Formula	Symmetry	Method	Remark	Result
TiTa2Nb6	P-31m, No. 162	r²SCAN	-	unit cell volume 160.9 Å³; number of atoms in the cell 9
Zr3Hf3Ge2Si	P-62m	GGA-PBEsol	-	unit cell volume 172.6 Å³; number of formula units Z 1; volume per atom 19.17 Å³
Ag2AuTlTiS4	P-42m	HSE	-	conventional cell volume 234.9 Å³; number of atoms in the cell 9; volume per atom 26.10 Å³
Ge3P4	Fd-3m	PET-OMat-S (machine-learned potential)	-	conventional cell volume (56 atoms) 1108 Å³
WN2	Fd-3m, No. 227	PET-OMAD-S (machine-learned potential)	-	unit cell volume (24 atoms) 621.8 Å³
Ga3BAs4	P-43m, No. 215	GGA-PBE	-	volume of the unit cell (8 atoms) 169.2 Å³
YScAl2	Fm-3m	r²SCAN	-	volume of the unit cell 340.0 Å³; number of atoms in the cell 16
YCu4Zn2	I4/mmm	r²SCAN	-	volume of the conventional unit cell (14 atoms) 202.1 Å³; volume per atom 14.44 Å³
WCdAl2	I4/mmm, No. 139	GGA-PBEsol	doubtful: it relaxed to a cell whose proportions differ from the given one's by over 8%	cell volume 128.6 Å³; number of atoms in the cell 8
Hf2ZrS3Te3	P3m1	rev-vdW-DF2	-	cell volume (Z = 1) 232.4 Å³; volume per atom 25.82 Å³
InBi3Sb4O12	P1, No. 1	GGA-PBEsol	-	conventional cell volume 335.0 Å³; number of atoms in the cell 20
RbAlGeO4	P63	MACE-MPA-0 (machine-learned potential)	-	cell volume (Z = 2) 234.1 Å³; volume per atom 16.72 Å³
rutile VO2	P42/mnm	GGA-PBEsol	-	conventional cell volume 57.76 Å³; number of formula units Z 2
HfGa	Pbcm, No. 57	r²SCAN	-	cell volume (24 atoms) 438.7 Å³
Mg2PAs3	Cmc21, No. 36	HSE	-	volume of the unit cell (24 atoms) 582.2 Å³
Cr5Ge3	I4/mcm	r2SCAN0	-	cell volume V (32 atoms) 509.1 Å³
LiPr3Rh3	Cmcm, No. 63	r²SCAN	-	unit cell volume (Z = 4) 616.3 Å³
PbSiN2	P-6m2	rev-vdW-DF2	-	unit cell volume 65.46 Å³; number of formula units Z 1; volume per atom 16.37 Å³
XeIBr	P21/c, No. 14	r2SCAN+rVV10	-	cell volume V (12 atoms) 560.5 Å³; volume per atom 46.71 Å³
BiSbS3	Cc, No. 9	PET-MAD-S 1.6 (machine-learned potential)	-	volume of the conventional unit cell (Z = 4) 578.3 Å³
stannite-type Cu2MnSnSe4	-	N12	-	volume of the conventional unit cell 367.2 Å³; number of formula units Z 2
NbC	F-43m, No. 216	SevenNet-0 (machine-learned potential)	-	conventional cell volume (Z = 4) 115.0 Å³
CaZr2N3	Immm, No. 71	r²SCAN	-	cell volume V (Z = 2) 173.5 Å³
InGa4Sb5	Imm2, No. 44	GGA-PBE	-	volume of the conventional unit cell 625.2 Å³; number of atoms in the cell 20; volume per atom 31.26 Å³
La5RhTe4	P4/nmm, No. 129	GGA-PBEsol	-	unit cell volume (20 atoms) 629.8 Å³
In3Ag2Co2Sb3	P3m1, No. 156	PET-OMat-S (machine-learned potential)	-	volume of the conventional unit cell (10 atoms) 219.8 Å³
Co3Sn4	R-3m, No. 166	GGA-PBEsol	-	unit cell volume (hexagonal axes) 350.5 Å³; number of formula units Z 3
ScV2B6	P6/mmm, No. 191	HSE	-	unit cell volume 149.0 Å³; number of formula units Z 2; volume per atom 8.276 Å³
ZnHgSeTe	P3m1	r²SCAN	-	unit cell volume (8 atoms) 231.6 Å³
RuPd3SiGe3	Pm, No. 6	vdW-DF-cx	-	conventional cell volume 123.9 Å³; number of formula units Z 1
CsN5	Cm	HSE	-	cell volume 265.2 Å³; number of formula units Z 2
SrRuO3	Pnma, No. 62	MACE-MPA-0 (machine-learned potential)	-	volume of the unit cell (Z = 4) 250.9 Å³